First-principles data

compound  space group  functional  mean Br–neighbor distance (2 nearest neighbors) [Å]
orthorhombic Hf₄N₄At₃Br  Fmm2, #42  r²SCAN+D3(BJ)  2.757